r2SCAN+SOC run on orthorhombic ScCuSi (Pnma, No. 62) (remark: The undoped crystal's own electrons and holes change the coefficient by 10 μV/K or more up to 10²¹ per cm³ at 300 K, up to 10²¹ at 600 K and up to 10²¹ at 900 K, and the second set's often at heavier doping and lower temperature too. Those values hang on the overlap, and on giving electrons and holes the same relaxation time. r2SCAN can close a real gap. HSE06 gives these bands no gap) finished: undoped Seebeck coefficient (a, 300 K) = 4 μV/K, undoped Seebeck coefficient (a, 600 K) = 11 μV/K, undoped Seebeck coefficient (a, 900 K) = 7 μV/K, undoped Seebeck coefficient (b, 300 K) = 18 μV/K, undoped Seebeck coefficient (b, 600 K) = 17 μV/K, undoped Seebeck coefficient (b, 900 K) = 16 μV/K
HSE06+SOC run on stannite Ag2CdGeSe4 (I-42m, No. 121) finished: undoped Seebeck coefficient (600 K) = -514 μV/K, undoped Seebeck coefficient (900 K) = -340 μV/K
HSE06+SOC run on tetragonal Hg2GeSe4 (I-4, No. 82) finished: undoped Seebeck coefficient (a, 600 K) = -700 μV/K, undoped Seebeck coefficient (a, 900 K) = -466 μV/K, undoped Seebeck coefficient (c, 600 K) = -684 μV/K, undoped Seebeck coefficient (c, 900 K) = -453 μV/K
r2SCAN+SOC run on 6R-PbI2 finished: undoped Seebeck coefficient (a, 900 K) = -585 μV/K, undoped Seebeck coefficient (c, 900 K) = 1161 μV/K
r2SCAN+SOC run on rhombohedral Cu2MgSe2 (R-3m, No. 166) (remark: The undoped crystal's own electrons and holes change the coefficient by 10 μV/K or more up to 10¹⁸ per cm³ at 600 K and up to 10¹⁹ at 900 K, and the second set's often at heavier doping and lower temperature too. Those values, of which some even have their sign reversed, hang on the gap, and on giving electrons and holes the same relaxation time. r2SCAN usually makes a gap too narrow. HSE06 gives these bands a gap of 1.27 eV) finished: undoped Seebeck coefficient (600 K) = -436 μV/K, undoped Seebeck coefficient (900 K) = -274 μV/K
HSE06+SOC run on tetragonal Ga4SnSb2Te (I-42m, No. 121) finished: undoped Seebeck coefficient (a, 600 K) = -380 μV/K, undoped Seebeck coefficient (a, 900 K) = -275 μV/K, undoped Seebeck coefficient (c, 600 K) = -367 μV/K, undoped Seebeck coefficient (c, 900 K) = -256 μV/K
r2SCAN+SOC run on rhombohedral Ba3Bi2Te2S4 (R-3m, No. 166) (remark: The undoped crystal's own electrons and holes change the coefficient by 10 μV/K or more up to 10¹⁸ per cm³ at 300 K, up to 10¹⁹ at 600 K and up to 10²⁰ at 900 K, and the second set's often at heavier doping and lower temperature too. Those values, of which some even have their sign reversed, hang on the gap, and on giving electrons and holes the same relaxation time. r2SCAN usually makes a gap too narrow. HSE06 gives these bands a gap of 0.33 eV) finished: undoped Seebeck coefficient (300 K) = -194 μV/K, undoped Seebeck coefficient (600 K) = -145 μV/K, undoped Seebeck coefficient (900 K) = -126 μV/K
r2SCAN+SOC run on hexagonal LaMg3As3 (P6_3/mmc, No. 194) (remark: The undoped crystal's own electrons and holes change the coefficient by 10 μV/K or more up to 10¹⁸ per cm³ at 900 K, and the second set's often at heavier doping and lower temperature too. Those values hang on the gap, and on giving electrons and holes the same relaxation time. r2SCAN usually makes a gap too narrow. HSE06 gives these bands a gap of 1.20 eV) finished: undoped Seebeck coefficient (a, 600 K) = -571 μV/K, undoped Seebeck coefficient (a, 900 K) = -424 μV/K
r2SCAN+SOC run on orthorhombic ScNbCo2Bi2 (Pmn2_1, No. 31) (remark: The undoped crystal's own electrons and holes change the coefficient by 10 μV/K or more up to 10¹⁹ per cm³ at 900 K, and the second set's often at heavier doping and lower temperature too. Those values hang on the gap, and on giving electrons and holes the same relaxation time. HSE06 gives these bands a gap of 1.01 eV) finished: undoped Seebeck coefficient (600 K) = 44 μV/K, undoped Seebeck coefficient (900 K) = -56 μV/K
r2SCAN+SOC run on rhombohedral TlNdSe2 (R-3m, No. 166) finished: undoped Seebeck coefficient (a, 900 K) = 29 μV/K, undoped Seebeck coefficient (c, 900 K) = 784 μV/K
r2SCAN+SOC run on tetragonal Al2CS (P-4m2, No. 115) (remark: The undoped crystal's own electrons and holes change the coefficient by 10 μV/K or more up to 10¹⁸ per cm³ at 900 K, and the second set's often at heavier doping and lower temperature too. Those values hang on the gap, and on giving electrons and holes the same relaxation time. r2SCAN usually makes a gap too narrow. HSE06 gives these bands a gap of 1.18 eV) finished: undoped Seebeck coefficient (a, 600 K) = -412 μV/K, undoped Seebeck coefficient (a, 900 K) = -246 μV/K, undoped Seebeck coefficient (c, 600 K) = -259 μV/K, undoped Seebeck coefficient (c, 900 K) = -209 μV/K
r2SCAN+SOC run on As2Te2Se (R-3m) (remark: The undoped crystal's own electrons and holes change the coefficient by 10 μV/K or more up to 10¹⁸ per cm³ at 600 K and up to 10¹⁹ at 900 K, and the second set's often at heavier doping and lower temperature too. Those values, of which some even have their sign reversed, hang on the gap, and on giving electrons and holes the same relaxation time. r2SCAN usually makes a gap too narrow. HSE06 gives these bands a gap of 0.61 eV) finished: undoped Seebeck coefficient (300 K) = -238 μV/K, undoped Seebeck coefficient (600 K) = -91 μV/K
HSE06+SOC run on tetragonal Sr4SnTe5 (I4/mmm, No. 139) finished: undoped Seebeck coefficient (600 K) = 14 μV/K, undoped Seebeck coefficient (900 K) = -20 μV/K
r2SCAN+SOC run on tetragonal Ca4Sb2S (I-42d, No. 122) finished: undoped Seebeck coefficient (a, 900 K) = 636 μV/K, undoped Seebeck coefficient (c, 900 K) = 17 μV/K
r2SCAN+SOC run on monoclinic TlNbOBr4 (C2, No. 5) finished: undoped Seebeck coefficient (600 K) = 171 μV/K, undoped Seebeck coefficient (900 K) = 150 μV/K
HSE06+SOC run on tetragonal LiSi (I4_1/a, No. 88) finished: undoped Seebeck coefficient (a, 300 K) = -139 μV/K, undoped Seebeck coefficient (a, 600 K) = -90 μV/K, undoped Seebeck coefficient (a, 900 K) = -60 μV/K, undoped Seebeck coefficient (c, 300 K) = 79 μV/K, undoped Seebeck coefficient (c, 600 K) = 28 μV/K, undoped Seebeck coefficient (c, 900 K) = 15 μV/K
r2SCAN+SOC run on tetragonal BaSe2S (P-42_1m, No. 113) (remark: The undoped crystal's own electrons and holes change the coefficient by 10 μV/K or more up to 10¹⁸ per cm³ at 900 K, and the second set's often at heavier doping and lower temperature too. Those values hang on the gap, and on giving electrons and holes the same relaxation time. r2SCAN usually makes a gap too narrow. HSE06 gives these bands a gap of 1.86 eV) finished: undoped Seebeck coefficient (600 K) = -648 μV/K, undoped Seebeck coefficient (900 K) = -402 μV/K
hybrid DFT (HSE06) run on tetragonal DyIrSi3 (I4mm, No. 107) finished: undoped Seebeck coefficient (300 K) = 2 μV/K, undoped Seebeck coefficient (600 K) = 4 μV/K, undoped Seebeck coefficient (900 K) = 5 μV/K
r2SCAN+SOC run on monoclinic ZrTe5 (Cm, No. 8) (remark: The undoped crystal's own electrons and holes change the coefficient by 10 μV/K or more up to 10¹⁸ per cm³ at 300 K, up to 10¹⁹ at 600 K and up to 10²⁰ at 900 K, and the second set's often at heavier doping and lower temperature too. Those values hang on the gap, and on giving electrons and holes the same relaxation time. r2SCAN usually makes a gap too narrow. HSE06 gives these bands a gap of 0.29 eV) finished: undoped Seebeck coefficient (best conducting, 300 K) = 61 μV/K, undoped Seebeck coefficient (best conducting, 600 K) = 38 μV/K, undoped Seebeck coefficient (best conducting, 900 K) = 18 μV/K, undoped Seebeck coefficient (second, 300 K) = 46 μV/K, undoped Seebeck coefficient (second, 600 K) = 2 μV/K, undoped Seebeck coefficient (second, 900 K) = 2 μV/K
HSE06+SOC run on tetragonal ZrSnTe (P4/nmm, No. 129) finished: undoped Seebeck coefficient (a, 600 K) = 18 μV/K, undoped Seebeck coefficient (a, 900 K) = 24 μV/K, undoped Seebeck coefficient (c, 900 K) = -19 μV/K
HSE06+SOC run on monoclinic Ge2TeS2 (Cc, No. 9) finished: undoped Seebeck coefficient (900 K) = 26 μV/K
HSE06+SOC run on orthorhombic Ag2CdSiTe2Se2 (Fmm2, No. 42) finished: undoped Seebeck coefficient (600 K) = -448 μV/K, undoped Seebeck coefficient (900 K) = -298 μV/K
r2SCAN+SOC run on cubic Er3AlC (Pm-3m, No. 221) (remark: The undoped crystal's own electrons and holes change the coefficient by 10 μV/K or more up to 10²⁰ per cm³ at 300 K, up to 10²¹ at 600 K and up to 10²¹ at 900 K, and the second set's often at heavier doping and lower temperature too. Those values, of which some even have their sign reversed, hang on the overlap, and on giving electrons and holes the same relaxation time. r2SCAN can close a real gap. In the DFT code and without spin-orbit coupling, HSE06 gives these bands no gap) finished: undoped Seebeck coefficient (300 K) = -34 μV/K, undoped Seebeck coefficient (600 K) = -33 μV/K, undoped Seebeck coefficient (900 K) = -29 μV/K
HSE06+SOC run on hexagonal SnNb3S6 (P6_322, No. 182) finished: undoped Seebeck coefficient (a, 300 K) = 11 μV/K, undoped Seebeck coefficient (a, 600 K) = 22 μV/K, undoped Seebeck coefficient (a, 900 K) = 32 μV/K, undoped Seebeck coefficient (c, 300 K) = 24 μV/K, undoped Seebeck coefficient (c, 600 K) = 47 μV/K, undoped Seebeck coefficient (c, 900 K) = 70 μV/K
r2SCAN+SOC run on orthorhombic Ag2ZnSnTe2S2 (Fmm2, No. 42) (remark: The undoped crystal's own electrons and holes change the coefficient by 10 μV/K or more up to 10²⁰ per cm³ at 300 K, up to 10²⁰ at 600 K and up to 10²⁰ at 900 K, and the second set's often at heavier doping and lower temperature too. Those values hang on the overlap, and on giving electrons and holes the same relaxation time. r2SCAN can close a real gap. HSE06 gives these bands a gap of 0.24 eV) finished: undoped Seebeck coefficient (300 K) = 15 μV/K, undoped Seebeck coefficient (600 K) = 10 μV/K, undoped Seebeck coefficient (900 K) = 8 μV/K
r2SCAN+SOC run on Y5ScN6 (C2/m) (remark: The undoped crystal's own electrons and holes change the coefficient by 10 μV/K or more up to 10¹⁸ per cm³ at 600 K and up to 10¹⁹ at 900 K, and the second set's often at heavier doping and lower temperature too. Those values, of which some even have their sign reversed, hang on the gap, and on giving electrons and holes the same relaxation time. r2SCAN usually makes a gap too narrow. HSE06 gives these bands a gap of 1.05 eV) finished: undoped Seebeck coefficient (300 K) = -429 μV/K, undoped Seebeck coefficient (600 K) = -223 μV/K, undoped Seebeck coefficient (900 K) = -151 μV/K
HSE06+SOC run on Ba4Bi2O (P21/m) finished: undoped Seebeck coefficient (best conducting, 300 K) = -572 μV/K, undoped Seebeck coefficient (best conducting, 600 K) = -373 μV/K, undoped Seebeck coefficient (best conducting, 900 K) = -268 μV/K, undoped Seebeck coefficient (second, 600 K) = -464 μV/K, undoped Seebeck coefficient (second, 900 K) = -355 μV/K
HSE06+SOC run on tetragonal Tl2CdSnTe4 (I-42m, No. 121) finished: undoped Seebeck coefficient (a, 600 K) = -46 μV/K, undoped Seebeck coefficient (a, 900 K) = -46 μV/K, undoped Seebeck coefficient (c, 600 K) = -528 μV/K, undoped Seebeck coefficient (c, 900 K) = -348 μV/K
HSE06+SOC run on BaNbO3 (P63/mmc) finished: undoped Seebeck coefficient (a, 600 K) = -571 μV/K, undoped Seebeck coefficient (a, 900 K) = -446 μV/K, undoped Seebeck coefficient (c, 600 K) = 692 μV/K, undoped Seebeck coefficient (c, 900 K) = 519 μV/K
r2SCAN+SOC run on monoclinic BaSb2 (P2_1/m, No. 11) (remark: The undoped crystal's own electrons and holes change the coefficient by 10 μV/K or more up to 10²⁰ per cm³ at 300 K, up to 10²⁰ at 600 K and up to 10²⁰ at 900 K, and the second set's often at heavier doping and lower temperature too. Those values, of which some even have their sign reversed, hang on the overlap, and on giving electrons and holes the same relaxation time. r2SCAN can close a real gap. HSE06 gives these bands no gap) finished: undoped Seebeck coefficient (300 K) = -24 μV/K, undoped Seebeck coefficient (600 K) = -26 μV/K, undoped Seebeck coefficient (900 K) = -30 μV/K
HSE06+SOC run on tetragonal MgCdSn2As4 (I-4, No. 82) finished: undoped Seebeck coefficient (a, 600 K) = -504 μV/K, undoped Seebeck coefficient (a, 900 K) = -326 μV/K, undoped Seebeck coefficient (c, 600 K) = -487 μV/K, undoped Seebeck coefficient (c, 900 K) = -312 μV/K
HSE06+SOC run on orthorhombic Ta2NiS5 (Cmcm, No. 63) finished: undoped Seebeck coefficient (a, 300 K) = 76 μV/K, undoped Seebeck coefficient (a, 900 K) = -28 μV/K, undoped Seebeck coefficient (b, 300 K) = -170 μV/K